First-principles data

Compound, Symmetry, Method, Result
orthorhombic Fe5Ga, "Cmmm, no. 65", DFT-r2SCAN, cell volume V 145.0 Å³; number of atoms in the cell 12; volume per atom 12.08 Å³
Mg31BeSe32, P-43m, HSEsol, cell volume V 1637 Å³; number of formula units Z 1